Q: What does r2SCAN + spin-orbit coupling give for electrons in AgAsF6 (space group R-3)?
A: The maximum power factor divided by relaxation time at 300 K is 3.3 ×10¹⁰ W/(m K² s), the maximum power factor divided by relaxation time at 600 K is 9.2 ×10¹⁰ W/(m K² s) and the maximum power factor divided by relaxation time at 900 K is 17 ×10¹⁰ W/(m K² s).